DFT results

At the r²SCAN level, TaVP2O10 (P4mm, tetragonal) (at 2 GPa) shows a V/N of 11.4 A^3/atom.